DFT results

When MoCr (Imma) is calculated with DFT-r2SCAN, the 450 nm reflectance is 59 %, the 550 nm reflectance is 62 %, the 633 nm reflectance is 65 % and the 650 nm reflectance is 66 %.

We ran DFT-r2SCAN on YSn2 (No. 65) and found that its 450 nm reflectance is 54 %, its 550 nm reflectance is 54 %, its 633 nm reflectance is 57 % and its 650 nm reflectance is 58 %.

When Y2RhSi3 (No. 69) is calculated with DFT-r2SCAN, the 450 nm reflectance is 44 %, the 550 nm reflectance is 44 %, the 633 nm reflectance is 49 % and the 650 nm reflectance is 49 %.

When InAlSn (No. 216) is calculated with DFT-r2SCAN, the 450 nm reflectance is 62 %, the 550 nm reflectance is 87 %, the 633 nm reflectance is 89 % and the 650 nm reflectance is 88 %.

We ran DFT-r2SCAN on La3Cu2Zn7 (R-3m) and found that its 450 nm reflectance is 62 %, its 550 nm reflectance is 65 %, its 633 nm reflectance is 63 % and its 650 nm reflectance is 63 %.

We ran DFT-r2SCAN on Pd7Cu2Au3 (No. 69) and found that its 450 nm reflectance is 56 %, its 550 nm reflectance is 62 %, its 633 nm reflectance is 66 % and its 650 nm reflectance is 66 %.

We ran DFT-r2SCAN on NaGdRhH6 (No. 216) and found that its 450 nm reflectance is 9 %, its 550 nm reflectance is 9 %, its 633 nm reflectance is 21 % and its 650 nm reflectance is 22 %.

When Ac2RhBr (R-3m) is calculated with r2SCAN+rVV10, the 450 nm reflectance is 34 %, the 550 nm reflectance is 30 %, the 633 nm reflectance is 36 % and the 650 nm reflectance is 37 %.

When Ca2PtSi3 (No. 69) is calculated with DFT-r2SCAN, the 450 nm reflectance is 39 %, the 550 nm reflectance is 40 %, the 633 nm reflectance is 37 % and the 650 nm reflectance is 36 %.

We ran DFT-r2SCAN on Zr4RhPt (No. 97) and found that its 450 nm reflectance is 52 %, its 550 nm reflectance is 58 %, its 633 nm reflectance is 59 % and its 650 nm reflectance is 59 %.

We ran DFT-r2SCAN on Ag2Zn3Ga2 (No. 12) and found that its 450 nm reflectance is 77 %, its 550 nm reflectance is 80 %, its 633 nm reflectance is 80 % and its 650 nm reflectance is 80 %.

When Ta2Pt9In (No. 123) is calculated with DFT-r2SCAN, the 450 nm reflectance is 60 %, the 550 nm reflectance is 58 %, the 633 nm reflectance is 55 % and the 650 nm reflectance is 54 %.

When Cu2PdGeSe4 (No. 121) is calculated with DFT-r2SCAN, the 450 nm reflectance is 19 %, the 550 nm reflectance is 22 %, the 633 nm reflectance is 33 % and the 650 nm reflectance is 34 %.

When Y6Si2Te3Se (No. 12) is calculated with r2SCAN+rVV10, the 450 nm reflectance is 31 %, the 550 nm reflectance is 32 %, the 633 nm reflectance is 36 % and the 650 nm reflectance is 36 %.

We ran DFT-r2SCAN on Fe4NiRh5 (No. 123) and found that its 450 nm reflectance is 61 %, its 550 nm reflectance is 58 %, its 633 nm reflectance is 58 % and its 650 nm reflectance is 58 %.

We ran DFT-r2SCAN on DyCu4Au (F-43m) and found that its 450 nm reflectance is 54 %, its 550 nm reflectance is 51 %, its 633 nm reflectance is 39 % and its 650 nm reflectance is 39 %.